DFT results

HgGeS in Pmmn, #59, conduction-band electrons | HSE06+SOC | Seebeck coefficient at 600 K (doping 1e+18 per cm³) -5 μV/K | Seebeck coefficient at 600 K (doping 1e+19 per cm³) -6 μV/K | Seebeck coefficient at 600 K (doping 1e+20 per cm³) -18 μV/K | Seebeck coefficient at 600 K (doping 1e+21 per cm³) -58 μV/K
calcium zinc antimonide (Ca2ZnSb) in Amm2, #38 | r²SCAN+rVV10 | plasma frequency 2.59 eV | rms Fermi velocity 5.36 ×10⁵ m/s | resistivity times mean free path 40.9 ×10⁻¹⁶ Ω m² | lowest plasma frequency 1.01 eV | highest plasma frequency 4.23 eV | resistivity times mean free path along best axis 16.1 ×10⁻¹⁶ Ω m²
rubidium neodymium actinium selenide (Rb3Nd2AcSe6) in C2/m, #12 | r²SCAN+rVV10 | electron density of states mass 1.2 m_e | effective density of conduction states at 300 K 3.3e+19 per cm³ | distance to the next conduction band 0.40 eV | hole mass 0.96 m_e | hole density of states mass 1.7 m_e | effective density of valence states at 300 K 5.5e+19 per cm³
SnPtSe4 in Imma | hybrid DFT (HSE06) | calculated band gap 1.05 eV
yttrium cobalt silicide (YCo9Si2) in I4_1/amd, #141 | DFT (r2SCAN) | ratio of the second-greatest to the greatest of the three principal plasma energies 0.97 | share of sunlight that a flat surface absorbs 36 % | transmittance of daylight through a film 10 nm thick 18 % | plasmonic quality −ε1/ε2 at 633 nm 0.15 | reflectance at 633 nm 61 % | contrast of the reflectance between polarisations at 633 nm 1 points
amorphous silicon aluminum boron oxynitride (Si0.68Al0.26B0.06O1.384N0.304) | r²SCAN+rVV10 (remark: a learned potential made the glass) | harmonic heat capacity (100 K) 0.240 J/(g K) | harmonic heat capacity (150 K) 0.398 J/(g K) | harmonic heat capacity (200 K) 0.534 J/(g K) | harmonic heat capacity (250 K) 0.650 J/(g K) | harmonic heat capacity (300 K) 0.747 J/(g K) | harmonic heat capacity (400 K) 0.893 J/(g K)
Ag2SiTeSe2 in Cmc21 | hybrid DFT (HSE06) | calculated band gap 1.69 eV
ordered NbRhSn0.5Ge0.5 in Pm, #6 | DFT (r2SCAN) | energy above hull 20 meV/atom | cohesive energy 5.75 eV/atom | density 8.72 g/cm³ | formation energy with spin-orbit coupling -0.605 eV/atom